{"compound": "ZnZr₃", "space_group": "Pm-3m, cubic", "method": "DFT-PBEsol", "volume of the unit cell [Å³]": 78.84, "number of formula units Z": 1, "volume per atom [Å³]": 19.71}
{"compound": "VCoMg₃₀O₃₂", "space_group": "P4/mmm, tetragonal", "method": "r2SCAN+U", "volume of the unit cell [Å³]": 597.8, "number of formula units Z": 1}
{"compound": "BaV₂O₆·H₂O", "space_group": "P2₁2₁2₁, orthorhombic", "method": "rVV10", "volume of the unit cell [Å³]": 656.6, "number of atoms in the cell": 48}
{"compound": "B1 BeTe", "method": "r2SCAN+D3(BJ)", "volume of the unit cell [Å³]": 150.7, "number of formula units Z": 4}